Calculated properties

compound & space group & method & conventional cell volume (hexagonal axes, Z = 3) [Å³] & volume per atom [Å³] \\
\hline
Na$_7$Fe$_6$O$_{13}$ & R$\bar{3}$ & r2SCAN+U & 872.0 & 11.18 \\